1. C14H9Cl2NO (No. 4): r2SCAN+rVV10 shifted to the HSE06 gap threshold energy for direct absorption of 1 per micrometer 4.59 eV, computed optical absorption onset relative to Eg 0.02 eV, threshold energy for direct absorption of 10 per micrometer 4.68 eV, absorption coefficient at 589 nm from direct transitions 0.00 per μm, ideal solar cell efficiency for a 0.5 μm thick absorber with direct absorption only 0.0 %
2. ZnCrB2O6 (No. 148): r2SCAN+rVV10 computed Eg 0.09 eV
3. cubic double perovskite Sr2MnWO6 (Fm-3m): r2SCAN+U Mn 3d orbital occupancy per atom 5.2, centre of gravity of the occupied Mn 3d states with respect to the top of the valence band -2.23 eV, W 5d orbital occupancy per atom 3.0, centre of gravity of the occupied W 5d states with respect to the top of the valence band -5.96 eV, O 2p orbital occupancy per atom 5.1, centre of gravity of the occupied O 2p states with respect to the top of the valence band -3.92 eV
4. Co3Ge2 (P4/mmm): r²SCAN V/N 11.9 Å3/atom
5. Bi2Na8Se (No. 71): r2SCAN+rVV10 average net Bader charge per Na atom 0.78 e, average net Bader charge per Bi atom -2.26 e, average net Bader charge per Se atom -1.74 e
6. olivine-type Mg2GeSe4, F_{Se}, 8d: 0.17, 0.52, 0.25: r2SCAN with HSE06 band edges (+/0) level relative to the valence band maximum 1.32 eV, (+/0) level's depth below the conduction band minimum 1.11 eV, (0/-) level relative to the valence band maximum 1.38 eV, (0/-) level's depth below the conduction band minimum 1.05 eV
7. Ti4GaSi (I422): r²SCAN V/N 15.9 Å3/atom
8. ZnCa2Ge (No. 225): GGA-PBEsol vL (polycrystal) 4.733 km s⁻¹, vt (polycrystal) 2.905 km s⁻¹, elastic-constant Debye temperature TD 335.1 K
9. TaAs2 (C2/m), electrons: HSE06 + SOC maximum S²σ/τ at 900 K for abs(S) ≥ 100 μV/K 41 ×10¹⁰ W/(m K² s)
10. FeTh2B10 (No. 55): r²SCAN avg. Im ε_inter for λ from 800 to 2500 nm 19
11. ordered In0.5Al0.5Bi (No. 122): PET-OMAD-S (machine-learned potential) bulk modulus 39 GPa
12. PtSe2O5 (No. 15), at 300 kelvin: r2SCAN+rVV10 median phonon group velocity (heat-carrying modes, minimum-κ direction) 1.4 km s⁻¹, median phonon lifetime (heat-carrying modes, minimum-κ direction) 24 ps
13. MoRuNb2 (No. 12): PET-MAD-S 1.6 (machine-learned potential) bulk modulus 178 GPa
14. Nb2MnSr3O9 (No. 164): r2SCAN+U ΔE_hull 7 meV per atom, ρ_calc 5.40 g/cm^3
15. crystalline TaWC2 on amorphous HfO2 with 2 O/nm² between them: r²SCAN (remark: a learned potential made the glass; this method failed its lab check) gate electrode EWF 4.877 eV
16. AgHfSiAs (No. 129): MACE-MPA-0 (machine-learned potential) (remark: without LO-TO splitting) highest optical phonon frequency at Γ 284 1/cm
17. NiN2O2F4 (No. 58): HSE computed Eg 2.53 eV
18. NiNa2Br4 (No. 55): r²SCAN V/N 25.3 Å3/atom
19. Ca2Cs3Br7 (No. 139): r2SCAN+rVV10 CBM effective mass 0.40 m_0
20. Nb5Al3 (I4/mcm): r²SCAN interband contribution to ε2 at 3 eV 17, interband contribution to ε2 at 5 eV 7.7
21. C8H24Cl4N2Pb (No. 36): r2SCAN+rVV10 mean vibrational wavenumber of the N sublattice 709 1/cm, mean vibrational wavenumber of the H sublattice 1691 1/cm, mean vibrational wavenumber of the Pb sublattice 66 1/cm, mean vibrational wavenumber of the C sublattice 773 1/cm, mean vibrational wavenumber of the Cl sublattice 122 1/cm
22. tetragonal Ba2TiSi2O8(100) on an orthorhombic ScAlO3(110) substrate: r2SCAN+rVV10 work of separation (WoS) 2.05 J/m2, shortest distance across the interface 1.89 Å, interface dipole potential -0.330 eV
23. Zn2Pd3La (No. 191): r²SCAN shear elastic modulus 51.3 GPa, elastic modulus (E) 135 GPa, Poisson's ratio 0.31, ρ_calc 9.07 g/cm^3, modulus of hydrostatic compression 121 GPa, universal elastic anisotropy (AU) 0.09
24. (10-11) Ru3CoSb9Te3 surface (No. 148), without spin polarization: r²SCAN work function 4.71 eV